Computed values

r²SCAN+U run on CsK2CrF6 (P21/c) finished: Cr local moment = 2.41 Bohr magnetons
r²SCAN+rVV10 run on In4SbS8 (Cm) finished: D(E_F) = 0.047 per eV per atom
r²SCAN run on rhombohedral K3Cu3As2 (No. 166) finished: m_e* = 0.43 m0
r²SCAN with spin–orbit coupling run on tetragonal ordered Cs0.5K0.5NaS (No. 99) finished: r2SCAN band gap with spin-orbit coupling = 2.93 eV
r²SCAN run on rhombohedral SrNiPdZn (No. 160) finished: Ni quadrupolar coupling constant C_Q (absolute value) = 12.1 MHz, highest-frequency Ni NQR line = 6.07 MHz, EFG V_zz (Pd) = 9.45 ×10²¹ V/m², asymmetry parameter η of the Pd EFG tensor = 0.00, Pd quadrupolar coupling constant C_Q (absolute value) = 151 MHz, highest-frequency Pd NQR line = 45.2 MHz
vdW-DF3-opt1 run on trigonal TaW2S2Se4 (No. 156) finished: calculated bandgap = 0.00 eV
HSE run on orthorhombic Na3SrCa2AsSb2 (No. 38) finished: frequency of the highest optical mode at Γ in the computed cell = 220.5 cm⁻¹, mixing energy relative to Na3Sr3AsSb2 and Na3Ca3AsSb2 in the P-62m structure = 1.550 meV atom⁻¹
r²SCAN run on Eu3Au (Pnma) finished: net spin moment = 5.69 μB per atom